Q: What does r2SCAN give for ScCoIr₂B₂ (space group Cmmm, orthorhombic)?
A: The unit cell volume is 142.2 Å³, the number of atoms in the cell is 12 and the volume per atom is 11.85 Å³.

Task: estimate the r2SCAN result for LaAlO3 (space group P21/m).
Answer: unit cell volume (10 atoms) 140.3 Å³

Q: What does HSE06 give for ScIn₂Al (space group P4/mmm, tetragonal)?
A: The unit cell volume is 83.01 Å³ and the number of atoms in the cell is 4.

Q: What does r2SCAN give for HfTa2Sn (space group P42/mmc)?
A: The unit cell volume is 155.2 Å³, the number of atoms in the cell is 8 and the volume per atom is 19.40 Å³.

Task: estimate the r2SCAN result for Ca₂Ti₃O₈ (space group C2/m, monoclinic).
Answer: unit cell volume 319.5 Å³ and number of formula units Z 2

Task: estimate the GFN1-xTB (tight binding) result for Ga2AlBAs4 (space group Pm).
Answer: unit cell volume 162.6 Å³ and number of atoms in the cell 8

Task: estimate the HSE06 result for Pb₃ZnS₄ (space group R3̄m, rhombohedral).
Answer: unit cell volume (hexagonal axes, Z = 3) 570.3 Å³

Q: What does r2SCAN0 give for calcium fluorotitanate (CaTiF₆) (space group Fm3̄m, cubic)?
A: The unit cell volume (Z = 4) is 552.0 Å³.

Task: estimate the r2SCAN result for fcc quicksilver.
Answer: unit cell volume (4 atoms) 110.1 Å³

Q: What does r2SCAN give for CaNb2S6 (space group P-62m)?
A: The unit cell volume (Z = 1) is 211.8 Å³.

Task: estimate the vdW-DF3-opt1 result for WReTeSe₃ (space group Pmn2₁, orthorhombic).
Answer: unit cell volume 257.9 Å³ and number of formula units Z 2

Q: What does r2SCAN give for WMo₃ (space group C2/m, monoclinic)?
A: The unit cell volume (16 atoms) is 252.2 Å³.

Q: What does MACE-MPA-0 (machine-learned potential) give for MnZn₃ (space group P6₃/mmc, hexagonal)?
A: The unit cell volume (8 atoms) is 114.0 Å³.

Q: What does OFR2 give for SrMg2S3 (space group P-3m1)?
A: The unit cell volume (6 atoms) is 120.8 Å³.

Task: estimate the PET-MAD-S 1.6 (machine-learned potential) result for aluminium arsenide (AlAs).
Answer: unit cell volume (Z = 4) 183.4 Å³

Q: What does PBEsol give for BaMnPF (space group P4/nmm, tetragonal)?
A: The unit cell volume (Z = 2) is 145.6 Å³.